Crystal  Space group  Theory  Result
VMoN2 (vanadium molybdenum nitride)  P-6m2, #187  TM  volume of the unit cell 37.38 Å³; number of atoms in the cell 4
ScCl3  R-3  rVV10  cell volume V (hexagonal axes, 24 atoms) 614.9 Å³
CaSb2O4  C2/m  r2SCAN  volume of the conventional unit cell (Z = 4) 480.5 Å³
Sb4O5Br2  P21/c, #14  r2SCAN+rVV10  unit cell volume 451.7 Å³; number of formula units Z 2